Computed values

cubic K₃AgBr₄ (Pm3̄m) by DFT (PBEsol) (remark: doubtful: the cell and its end members may not have kept one structure) => ΔE_mix vs. Fm3̄m AgBr and Fm3̄m KBr 76.67 meV per atom